Calculated properties

Ni29Ir2O32 [R-3m], (01-18) surface, on: cation by r2SCAN+U -> adsorption energy of O on a metal or metalloid ion 0.29 eV